Simulation summary

triclinic CoAgGaSe2S [P1, triclinic] by GGA-PBEsol (remark: not the ground state) -> volume per atom 21 Å3/atom
Zn2SnTeSe3 [Cm] by HSE06 -> volume per atom 28 Å3/atom